DFT results

ordered GaTe0.5Se0.5, 2D slab, bilayer, 180° twist, Se above a hollow site; PBEsol+D3(BJ); interlayer binding energy Eb of the two sheets 0.490 J m-2